We ran band alignment in G0W0 (on r2SCAN's bands) on the (110) surface of ordered Cd₀.₂₅Zn₀.₇₅Se (P4̄3m) and found that its surface ionisation energy by G0W0 is 6.85 eV and its surface electron affinity by G0W0 at the most stable face is 4.43 eV.

When the (100) surface of Bi4 La2 O9 (C2) is calculated with band alignment in G0W0 (on r2SCAN's bands) (remark: the crystal distorts in a learned potential), the surface ionisation energy by G0W0 is 4.99 eV, the surface electron affinity by G0W0 is 2.33 eV, the margin for making hydrogen at pH 7 by G0W0 is 1.70 eV, the margin for making oxygen at pH 7 by G0W0 is -0.27 eV and the limiting margin for splitting neutral water by G0W0 at the most stable face is -0.27 eV.